First-principles data

| Crystal | Space group | Method | Atomic volume [Å³ per atom] |
|---|---|---|---|
| ordered Mg0.5Cd0.5Se | R3m | MACE-MPA-0 (machine-learned potential) | 28.6 |
| ZnBrCl | Pmm2 | r2SCAN+rVV10 | 26.0 |